Calculations on Cs4RuO4 (space group C2/m) with BEEF-vdW (remark: other calculations of this phase find no net moment) yield a magnetic moment of 2.00 μB per formula unit.

Calculations on orthorhombic Li2 Si1 (space group Pnma, #62) with DFT-r2SCAN yield a magnetic moment of 0.00 μB per formula unit.

With DFT-r2SCAN, we obtain for monoclinic In3 N3 Sc4 V2 (space group C2/c, #15) a magnetic moment of 0.00 μB per formula unit.

Calculations on MoO2 (space group Pa-3) with DFT (LDA) (remark: another spin order may be lower) yield a magnetic moment of 1.39 μB per formula unit.